According to r²SCAN+U, MnAgCl₃ (R3̄, #148) has a hull distance of 7 meV atom⁻¹ and a density of 3.91 g/cm3. According to r²SCAN+rVV10, Ca₄As₂Se (Fd3̄m, #227) has a hull distance of 128 meV atom⁻¹, an atomisation energy per atom of 4.05 eV atom⁻¹ and a density of 2.85 g/cm3. At the r²SCAN+U level, Np₃ZnRb₂O₁₂ (C2/m, #12) shows a hull distance of 62 meV atom⁻¹ and a density of 6.07 g/cm3. At the r²SCAN+rVV10 level, Ce₃LaK₄S₈ (R3̄m, #166) shows a hull distance of 0.0 meV atom⁻¹, an atomisation energy per atom of 5.01 eV atom⁻¹ and a density of 3.59 g/cm3.